First-principles data

La5MgS8 in I-4 was studied in r²SCAN, where its states at the Fermi level equals 0.39 per eV per atom.